{"compound": "NaAuIn₂", "space_group": "Cmcm, no. 63", "method": "r²SCAN", "partial charge on gold from Bader analysis [e]": -1.19}